Calculated properties

When Sn2SeTe (space group R-3m) is calculated with DFT-PBEsol, the cell volume V (hexagonal axes) is 343.2 Å³ and the number of formula units Z is 3.

When antifluorite Rb2S (space group Fm-3m) is calculated with mBEEF, the cell volume V is 478.6 Å³, the number of formula units Z is 4 and the volume per atom is 39.88 Å³.

We ran rMS-RPBEl on Al₄CO₄ (space group #36) and found that its cell volume V (Z = 4) is 458.6 Å³.

When CuAgNi (space group #156) is calculated with EAM (force field), the cell volume V (Z = 1) is 41.36 Å³ and the volume per atom is 13.79 Å³.

When YI₃O₉ (space group #14) is calculated with DFT-r2SCAN, the cell volume V is 792.1 Å³ and the number of formula units Z is 4.

When MgEu₂Cl₆ (space group #147) is calculated with DFT-r2SCAN, the cell volume V (9 atoms) is 211.5 Å³ and the volume per atom is 23.50 Å³.

When TiHf₂S₃Se₃ (space group #146) is calculated with r²SCAN+rVV10, the cell volume V (hexagonal axes, Z = 3) is 614.8 Å³.

We ran N12 on Zn₄PbS₅ (space group #139) and found that its cell volume V is 364.6 Å³ and its number of formula units Z is 2.

When MgNi2Sb (space group Fm-3m) is calculated with DFT (LDA), the cell volume V is 218.7 Å³, the number of formula units Z is 4 and the volume per atom is 13.67 Å³.

When ordered SnS₀.₅Se₁.₅ (space group #156) is calculated with r²SCAN+rVV10, the cell volume V is 146.7 Å³, the number of atoms in the cell is 6 and the volume per atom is 24.45 Å³.

When Nb₄Ta₃Hf (space group #141) is calculated with PET-OMat-S (machine-learned potential), the cell volume V (32 atoms) is 598.4 Å³ and the volume per atom is 18.70 Å³.

When ScSe (space group P63/mmc) is calculated with PET-MAD-S 1.6 (machine-learned potential), the cell volume V (Z = 4) is 162.7 Å³.

When AgK₅Se₃ (space group #189) is calculated with DFT-r2SCAN, the cell volume V (9 atoms) is 328.4 Å³ and the volume per atom is 36.49 Å³.

We ran BEEF-vdW on Ru4RhNi (space group P3m1) and found that its cell volume V is 81.47 Å³ and its number of atoms in the cell is 6.

We ran DFT-PBE on MoYB₃ (space group #63) and found that its cell volume V is 224.2 Å³ and its number of formula units Z is 4.

We ran DFT-PBEsol on TiZnY₂O₆ (space group #148) and found that its cell volume V (hexagonal axes, Z = 3) is 344.5 Å³ and its volume per atom is 11.48 Å³.

We ran DFT-PBEsol on Ni₄Mn₂PtFe (space group #38) and found that its cell volume V is 188.6 Å³ and its number of atoms in the cell is 16.

When Tl2CdBrCl3 (space group P21/m) is calculated with DFT-PBE, the cell volume V (Z = 2) is 500.1 Å³ and the volume per atom is 35.72 Å³.

We ran DFT-r2SCAN on In2Ga3AlSb6 (space group Pmm2) and found that its cell volume V is 371.8 Å³, its number of formula units Z is 1 and its volume per atom is 30.98 Å³.

We ran DFT (LDA) on Ga₄Ba₂Te₃Se₅ (space group #6) and found that its cell volume V is 410.7 Å³, its number of formula units Z is 1 and its volume per atom is 29.33 Å³.

We ran r²SCAN+rVV10 on La₃O₃Se (space group #148) and found that its cell volume V (hexagonal axes) is 911.4 Å³, its number of atoms in the cell is 42 and its volume per atom is 21.70 Å³.

When InAl₃P₂Bi₂ (space group #38) is calculated with GAM, the cell volume V is 455.4 Å³, the number of formula units Z is 2 and the volume per atom is 28.46 Å³.

When Sc4MgAgAl2 (space group R-3m) is calculated with DFT-r2SCAN, the cell volume V (hexagonal axes, Z = 3) is 489.1 Å³ and the volume per atom is 20.38 Å³.

We ran DFT-r2SCAN on Ru₂LaAsP (space group #129) and found that its cell volume V is 184.5 Å³ and its number of formula units Z is 2.

When Cd₂Cs₂OSe₂ (space group #12) is calculated with DFT (LDA), the cell volume V (14 atoms) is 381.6 Å³ and the volume per atom is 27.26 Å³.

When ZrIn₂Br₆ (space group #225) is calculated with HSEsol, the cell volume V (36 atoms) is 1127 Å³.

When L12 ZrIr3 (space group Pm-3m) is calculated with DFT-PBEsol, the cell volume V is 60.83 Å³ and the number of atoms in the cell is 4.

When Zr3MoN5 (space group Pnma) is calculated with DFT-r2SCAN, the cell volume V is 420.5 Å³ and the number of atoms in the cell is 36.

When Cu₈Ir (space group #139) is calculated with DFT-PBEsol, the cell volume V (Z = 2) is 210.9 Å³.

When SrBaLi₂P₂ (space group #44) is calculated with DFT-PBEsol, the cell volume V is 556.1 Å³ and the number of formula units Z is 4.

When GeO (space group #36) is calculated with rev-vdW-DF2, the cell volume V (Z = 8) is 240.9 Å³ and the volume per atom is 15.06 Å³.

When C40 Al₂W is calculated with DFT-r2SCAN, the cell volume V is 136.7 Å³ and the number of formula units Z is 3.